orthorhombic PdPt2Au [No. 51] by r²SCAN → cell volume per atom 16 Å³ per atom
trigonal Tl3Ni2CoF9 [No. 164] by r2SCAN+U → conduction-band effective mass parallel to the ab plane 1.2 m₀, conduction-band effective mass along c 1.7 m₀
tetragonal La2Mn2O3Se2 (101) [No. 139], top layer half a plane of MnO, then La by r²SCAN → surface energy per unit area 0.9 J/m²
LaInTe2 [R-3m] by r2SCAN+rVV10 → calculated minimum vertical gap between the valence and conduction bands 1.37 eV, calculated electronic band gap E_g with SOC included 0.44 eV
cubic Au3NbTe4 [No. 215], substitutional molybdenum on the niobium site (Mo_Nb) by r2SCAN+rVV10 with HSE06 band edges → unpaired electron count at charge +1 0.00, unpaired electron count at charge 0 1, unpaired electron count at charge -1 2
orthorhombic Ti6Pd5Pt [No. 71] by r²SCAN → formation enthalpy -0.6 eV/atom
YAB (YAl3(BO3)4) [No. 155] by r2SCANh, Reuss's bound, as under hydrostatic pressure → bulk modulus B_0 200 GPa
hexagonal LiNd3SiS7 [No. 173] by r²SCAN → conduction-band effective mass parallel to the ab plane 1.1 m₀, conduction-band effective mass along c 0.57 m₀
trigonal Li15Mg9Pd11AgSn12 [No. 156], wavelength: 633, thickness: 10 by r2SCAN+rVV10, from the optical spectrum → Drude plasma energy ħω_p 5.87 eV
rhombohedral Zn2SbNi3O8 [No. 166], substitutional indium on the zinc site (In_Zn), site fraction 1/4 by PBEsol+DMFT (remark: not the ground state) → highest long-lived on-site d-electron moment in the paramagnetic (PM) phase 1.839 μ_B, largest instantaneous d-electron local moment 1.886 μ_B
rhombohedral W2Fe3Ga2 [No. 160] by r²SCAN → E_above_hull 241 meV atom⁻¹, crystal binding energy relative to isolated atoms 4.93 eV/atom, theoretical density 12.08 g cm⁻³, ΔH_f (incl. SOC) 0.164 eV/atom
SrCu(TeO3)2 [C2/c], at 600 K by r²SCAN → median mean free path of heat-carrying phonons 6.1 nm, median group velocity v_g of the heat carriers 2.0 km/s, κ-weighted median phonon relaxation time 3.1 ps
monoclinic HgOsCl6 [No. 15] by HSE → calculated minimum vertical gap between the valence and conduction bands 1.86 eV
CsO(011) (Immm) with a Pd4Se(100) (P-421c) overlayer by r2SCAN+rVV10 (remark: this method failed a lab check: work of separation) → W_sep 0.73 J/m²
Ni3Pt2Au [P4/mmm] by r²SCAN → reflectivity at 450 nm 60 %, reflectivity at 550 nm 67 %, reflectivity at 633 nm 71 %, reflectivity at 650 nm 71 %
Y3Sn [P42/n] by r²SCAN → maximum local moment m_max 0.21 μ_B, net magnetization 0.00 T, magnitude of the spin polarization at the Fermi level 0.00 %, energetic preference for ferromagnetism over the lowest-lying alternative ordering -8 meV per magnetic atom
monoclinic ScZrFeSi2 [No. 12] by r²SCAN → logarithmic volume derivative of the magnetic moment 2.20, K 127 GPa
monoclinic Au3Sn2Ge2 [No. 12] by r²SCAN → L* 88, CIELAB a* 0.00, CIELAB b* 1, CIE 1976 a,b chroma 1
LaH2 on ZnO(10-10) by r2SCAN with HSE06 band edges (remark: this method failed its lab check) → n-type Schottky barrier height -0.38 eV, p-type Schottky barrier height 2.88 eV
rhombohedral InGaZnO4 (11-20) [No. 160], 6.6 Å slab by r²SCAN → E_vac − E_VBM 6.5 eV
tetragonal Mg2Rh (110) [No. 139], 8.9 Å slab by v2-sregTM (remark: doubtful) → electronic DOS in a window of about ±0.2 eV centered on the Fermi energy 0.469 states/eV per atom
tetragonal Yb2NiPdSb2 [No. 115] by SevenNet-l3i5 (machine-learned potential) (remark: without LO-TO splitting) → highest Γ-point phonon frequency 131 cm^-1
trigonal Cu4Ir8Te15 [No. 156] by r2SCAN+rVV10 → bulk modulus B_0 62 GPa
orthorhombic HgCd2Te3 [No. 36] by r2SCAN+rVV10 → shear modulus of elasticity 13.0 GPa, Young modulus 35.3 GPa, ν 0.36, theoretical density 6.45 g cm⁻³, K 42.5 GPa, universal anisotropy 0.31